Calculated properties

* CaMgCo₄ [F4̄3m, no. 216]: r²SCAN-L cell volume 344.4 Å³, number of formula units Z 4
* MgZnGa [P6̄m2, no. 187]: PBEsol unit cell volume (3 atoms) 51.61 Å³, volume per atom 17.20 Å³
* TaTiS₂Se₂ [C2/m, no. 12]: PBE+D3(BJ) unit cell volume 236.1 Å³, number of atoms in the cell 12
* Mg₂AlSn [I4/mmm, no. 139]: HISS+SOC conventional cell volume 167.8 Å³, number of atoms in the cell 8
* Mg2SSe [P3m1]: CHGNet 0.3.0+D3(BJ) (machine-learned potential) unit cell volume 191.6 Å³, number of formula units Z 2
* KRu(SO4)2 [C2/m]: r²SCAN unit cell volume (Z = 2) 329.0 Å³
* CaCuSn [P6₃/mmc, no. 194]: PBE unit cell volume (Z = 2) 137.0 Å³, volume per atom 22.83 Å³
* Y5CuGa4 [P4/mmm]: r²SCAN cell volume 223.5 Å³, number of atoms in the cell 10
* La₂O₂F [P4/nmm, no. 129]: r²SCAN+rVV10 cell volume (10 atoms) 200.7 Å³
* TlPVO₄ [C2/c, no. 15]: PBE+U unit-cell volume (56 atoms) 901.6 Å³
* YTa₃N₆ [P2₁/m, no. 11]: r²SCAN unit cell volume (Z = 2) 227.0 Å³, volume per atom 11.35 Å³
* Ca₃ZrPd₄ [P4/mmm, no. 123]: r²SCAN volume of the unit cell 167.8 Å³, number of atoms in the cell 8, volume per atom 20.97 Å³
* Co₂Pt [C2/m, no. 12]: r²SCAN unit-cell volume 151.2 Å³, number of atoms in the cell 12
* Cu2ZnI3Cl [Cm]: LDA cell volume V 380.8 Å³, number of formula units Z 2
* RbSi₅P₃ [Pmmn, no. 59]: r²SCAN+rVV10 unit-cell volume 406.8 Å³, number of atoms in the cell 18, volume per atom 22.60 Å³
* Zr₂GeSiO₈ [I4̄, no. 82]: MACE-MPA-0+D3(BJ) (machine-learned potential) unit cell volume 249.7 Å³, number of formula units Z 2
* CsOsF₆ (caesium hexafluoroosmate(V)) [R3̄m, no. 166]: MACE-MPA-0 (machine-learned potential) conventional cell volume (hexagonal axes) 499.0 Å³, number of formula units Z 3
* ZnB₄O₇ (zinc tetraborate) [Cmcm, no. 63]: r²SCAN+rVV10 unit-cell volume (Z = 4) 359.5 Å³
* Se3S [Im-3m]: LDA unit cell volume 159.5 Å³, number of formula units Z 2
* Ta₂Mo₃Ni [R3̄m, no. 166]: PET-OMat-S (machine-learned potential) cell volume (hexagonal axes, Z = 3) 288.5 Å³
* CaMgTi₄O₈ [Amm2, no. 38]: revPBE unit cell volume (Z = 2) 299.6 Å³
* HfZr₃O₈ [P4̄m2, no. 115]: SevenNet-0 (machine-learned potential) unit cell volume 139.5 Å³, number of atoms in the cell 12, volume per atom 11.62 Å³
* SrNdCo3 [Cmc21]: r²SCAN conventional cell volume (Z = 4) 405.6 Å³, volume per atom 20.28 Å³
* Cd₂MnO₄ [I4/mmm, no. 139]: r²SCAN unit cell volume 158.1 Å³, number of atoms in the cell 14